Computed values

Calculations on C11H11CuNO7 in P-1 with r2SCAN+rVV10 yield a unit cell volume (Z = 2) of 568.5 Å³ and a volume per atom of 9.170 Å³.
Calculations on Ba2CuPdGe6 in Amm2 with GGA-PBEsol yield a conventional cell volume (20 atoms) of 415.9 Å³.
With r2SCAN+U, we obtain for Ba4Mn4MoO3(PO4)(P2O7)3 in P1 a volume of the unit cell (44 atoms) of 593.1 Å³.
Calculations on NiPd4 in I4/mmm with r²SCAN yield a volume of the conventional unit cell of 141.6 Å³ and a number of formula units Z of 2.
With MACE-MPA-0 (machine-learned potential), we obtain for LaLuO3 in Imma a conventional cell volume of 296.4 Å³ and a number of formula units Z of 4.
Calculations on Sc3Sb2Te in Immm with PET-OMat-S (machine-learned potential) yield a unit cell volume (12 atoms) of 306.7 Å³.
Calculations on Ta2Te in P4/nmm with rVV10 yield a conventional cell volume (6 atoms) of 134.6 Å³.
With PET-OMat-S (machine-learned potential), we obtain for SnO2 in P3221 a unit cell volume (Z = 3) of 162.1 Å³ and a volume per atom of 18.01 Å³.
Calculations on BaPbZr2O6 in Pmm2 with PET-MAD-S 1.6 (machine-learned potential) yield a cell volume V of 147.6 Å³ and a number of atoms in the cell of 10.
With PET-OMat-S (machine-learned potential), we obtain for Cd2HgZnSeTe3 in Pmm2 a unit cell volume of 265.0 Å³ and a number of formula units Z of 1.
With EAM (force field), we obtain for Ni2Cu3Al2 in R3m (remark: doubtful: it relaxed to a cell whose proportions differ from the given one's by over 8%) a cell volume (hexagonal axes) of 271.1 Å³ and a number of formula units Z of 3.
With r2SCAN+U, we obtain for Ba24Co7O36(NO4) in P-4m2 a unit cell volume of 1228 Å³ and a number of atoms in the cell of 72.